Within r2SCAN with HSE06 band edges, Ti2Cu3 on β-Ga2O3(001) (remark: this method failed its lab check) is found to have a Schottky barrier to the conduction band of 0.15 eV and a Schottky barrier to the valence band of 4.04 eV.

Within r2SCAN+rVV10, BaMgSe2 [Cmcm] is found to have an electron band mass of 0.46 m₀.

MnPt6U [P4/mmm] was studied in DFT (r2SCAN), where its heat of formation equals -0.69 eV per atom.

MgSO4 [Cmcm] was studied in G0W0+BSE, where its E_b^exc of the direct-exciton ground state equals 1.440 eV and its n(589 nm) with excitonic effects equals 1.573. In the lab, it shows a refractive index of 1.56 (orthorhombic, at 589 nm, single value).

Within hybrid DFT (HSE06), F6KNaNb [C2/c] is found to have a theoretical energy band gap of 2.34 eV.

C34H26O4 [P-1] was studied in r2SCAN+rVV10, where its effective mass of holes in a direction inclined at 2° to [1−10] equals 1.8 m₀, its hole band mass in a direction inclined at 4° to [001] equals 6.0 m₀ and its effective mass of holes in a direction inclined at 28° to [110] equals 29 m₀.

Within r2SCAN with HSE06 band edges, a vanadium-on-Ta antisite in O25Ta9V [I-4] (site 8g at 0.12 0.68 1.0, in the growth that favours it most) is found to have a defect formation energy at mid-gap of 0.87 eV.

Ag4Zn5Ga [P4/mmm] was studied in DFT (r2SCAN), where its mean Bader basin volume V_Bader of Ag equals 17.6 Å3, its mean Bader basin volume V_Bader of Zn equals 13.8 Å3 and its mean Bader basin volume V_Bader of Ga equals 17.2 Å3.

SnTi2Zn [I4/mmm] was studied in HSE12, where its lowest optical-branch frequency at the BZ center (negative for an imaginary mode) equals 158.2 cm-1.

Within DFT (r2SCAN), Ce2K3NaO6 [C2/m] is found to have an E_hull of 0.0 meV/atom, a cohesion energy of 5.04 eV per atom and a density ρ of 4.29 g/cc.

Within hybrid DFT (HSE06), Ca2CdP2Zn [P2/m] (2 + 2 superlattice) is found to have a theoretical energy band gap of 1.40 eV.

Within DFT (r2SCAN), F6SiSr [R-3m] is found to have a net magnetization of 0.00 μB per atom.